When Nb1 Si2 Ta2 [P4/mbm] is calculated with PET-OMAD-S (machine-learned potential), the cell volume (Z = 2) is 155.0 Å³ and the volume per atom is 15.50 Å³.
We ran r2SCAN+rVV10 on pilsenite (Bi4Te3) and found that its cell volume (hexagonal axes) is 727.4 Å³ and its number of formula units Z is 3.
We ran DFT (r2SCAN) on KBaMo6Se6 [P-6] and found that its cell volume (14 atoms) is 320.6 Å³ and its volume per atom is 22.90 Å³.
When Ac1 P1 Pd1 [P63/mmc] is calculated with DFT (r2SCAN), the cell volume is 136.9 Å³ and the number of atoms in the cell is 6.
When ScOs2B3 [Cmcm] is calculated with DFT (r2SCAN), the cell volume (Z = 4) is 256.3 Å³ and the volume per atom is 10.68 Å³.
We ran PET-OMat-S (machine-learned potential) on CZTS [P-42m] and found that its cell volume (8 atoms) is 162.6 Å³.
When ErIr4B4 [P2/c] is calculated with DFT (PBE), the cell volume is 230.8 Å³ and the number of atoms in the cell is 18.
We ran PET-MAD-S 1.6 (machine-learned potential) on Hg1 Se1 Sn1 Te1 [Pmm2] and found that its cell volume is 119.6 Å³ and its number of formula units Z is 1.
We ran DFT (PBE) on tetragonal diplatinum silicide and found that its cell volume (6 atoms) is 94.50 Å³.
We ran DFT-LDA on Li2 Nb1 O6 Ta1 [R3] and found that its cell volume (hexagonal axes) is 305.8 Å³ and its number of atoms in the cell is 30.
We ran PET-OMAD-S (machine-learned potential) on K3 S2 Se2 Ta1 [Fmm2] and found that its cell volume is 964.2 Å³, its number of atoms in the cell is 32 and its volume per atom is 30.13 Å³.
We ran PBE+U on KSbCrO4 [R-3] and found that its cell volume (hexagonal axes, Z = 6) is 715.7 Å³.
We ran hybrid DFT (HSE06) on Cu3 Se2 Tl1 [C2/m] and found that its cell volume (Z = 4) is 487.2 Å³.
When rhodium aluminide [P42/mmc] is calculated with TPSS, the cell volume (Z = 4) is 113.0 Å³.
We ran DFT (r2SCAN) on ZrTiCo4 [F-43m] and found that its cell volume is 317.8 Å³ and its number of formula units Z is 4.
When Au3 Hf1 S4 [P-43m] is calculated with mBEEF, the cell volume (Z = 1) is 208.6 Å³ and the volume per atom is 26.08 Å³.
We ran PET-OMAD-S (machine-learned potential) on beta-Mn-type Pd3Ag2S and found that its cell volume (Z = 4) is 372.2 Å³.
When Ga4 N3 P1 [Cm] is calculated with GFN1-xTB (tight binding), the cell volume is 246.8 Å³ and the number of formula units Z is 2.
We ran r2SCAN+rVV10 on HgHfN2 [R-3m] and found that its cell volume (hexagonal axes, Z = 3) is 178.1 Å³ and its volume per atom is 14.84 Å³.
We ran DFT (r2SCAN) on ZrNiP [P63/mmc] and found that its cell volume is 88.33 Å³ and its number of formula units Z is 2.
When rutile-type iridium oxide is calculated with PET-OMat-S (machine-learned potential), the cell volume is 65.80 Å³ and the number of atoms in the cell is 6.
We ran PET-MAD-S 1.6 (machine-learned potential) on NbSiC2 [P3m1] and found that its cell volume (Z = 2) is 97.88 Å³.
When Sn2 Te4 Th1 [I-42d] is calculated with r2SCAN+rVV10, the cell volume is 894.0 Å³ and the number of formula units Z is 4.
We ran DFT (r2SCAN) on LiPt2Ga4 [P4/mmm] and found that its cell volume (7 atoms) is 109.5 Å³.
We ran DFT (PBEsol) on Bi3 O4 Se2 Y1 [Amm2] and found that its cell volume (20 atoms) is 358.1 Å³.
We ran DFT-LDA on strontium hexaboride [Pm-3m] and found that its cell volume is 70.92 Å³ and its number of formula units Z is 1.
We ran DFT (r2SCAN) on Ac2 Ba1 P2 [P4/nmm] and found that its cell volume (Z = 4) is 773.6 Å³.
When Al4 Ni1 Tm1 [Cmcm] is calculated with DFT (r2SCAN), the cell volume is 400.6 Å³, the number of atoms in the cell is 24 and the volume per atom is 16.69 Å³.
We ran DFT-LDA on alpha-PbO2-type tin dioxide and found that its cell volume (Z = 4) is 140.8 Å³ and its volume per atom is 11.74 Å³.
When Cr1 Ir2 Ni9 [P4/mmm] is calculated with DFT (PBEsol), the cell volume is 133.5 Å³ and the number of formula units Z is 1.
We ran DFT (PBEsol) on Hf1 Ni4 Y1 [F-43m] and found that its cell volume is 336.2 Å³ and its number of atoms in the cell is 24.
When Al1 As2 B1 [P-4m2] is calculated with WC, the cell volume is 143.7 Å³, the number of atoms in the cell is 8 and the volume per atom is 17.96 Å³.